According to r2SCAN meta-GGA, Mg2SnS4 in P-3m1 has a cell volume V of 305.1 Å³ and a number of atoms in the cell of 14.
According to r2SCAN+rVV10, tetragonal RbI2F in P4/mmm has a unit-cell volume (Z = 1) of 136.6 Å³.
According to DFT (PBEsol), TiCoPtAl in I-4m2 has a unit-cell volume (Z = 2) of 107.1 Å³ and a volume per atom of 13.39 Å³.
According to HSE06 hybrid DFT, Ti2BP in P63/mmc has a unit cell volume of 106.0 Å³ and a number of formula units Z of 2.
At the MACE-MPA-0 (machine-learned potential) level, monoclinic InGe2 in C2/m shows a cell volume (6 atoms) of 134.2 Å³ and a volume per atom of 22.37 Å³.
According to r2SCAN+rVV10, triclinic C16H16Cl2N4 in P-1 has a unit-cell volume of 778.2 Å³ and a number of atoms in the cell of 76.
At the MACE-MPA-0+D3(BJ) (machine-learned potential) level, alpha-MgCl2 in R-3m shows a unit cell volume (hexagonal axes, 9 atoms) of 197.0 Å³.
According to DFT (PBEsol), trigonal In3PAsSb in P3m1 has a unit-cell volume of 175.9 Å³ and a number of atoms in the cell of 6.
At the HSE06 hybrid DFT level, trigonal ordered Sn0.75Si0.25O2 in P3 shows a conventional cell volume (12 atoms) of 262.9 Å³.
According to r2SCAN meta-GGA, cubic CoCrVSi in F-43m has a volume of the conventional unit cell of 179.7 Å³ and a number of formula units Z of 4.
According to PET-OMat-S (machine-learned potential), tetragonal SnNiAg2 in P4/nmm has a volume of the conventional unit cell (Z = 2) of 136.7 Å³ and a volume per atom of 17.08 Å³.
According to HSE06 hybrid DFT, WRhO4 in Cmmm has a volume of the unit cell (12 atoms) of 129.1 Å³.
At the r2SCAN meta-GGA level, Hf3Sn in Pm-3n shows a volume of the unit cell of 172.7 Å³ and a number of formula units Z of 2.
According to r2SCAN meta-GGA, tetragonal Ga2IrNiCo2Fe2 in P-4m2 has a volume of the unit cell of 98.40 Å³ and a number of formula units Z of 1.
According to PET-MAD-S 1.6 (machine-learned potential), tetragonal Zn6AgHf in P4/mmm has a unit cell volume of 123.3 Å³ and a number of atoms in the cell of 8.
According to r2SCAN meta-GGA, monoclinic MoCa11C24 in Pm has a unit-cell volume of 553.3 Å³ and a number of atoms in the cell of 36.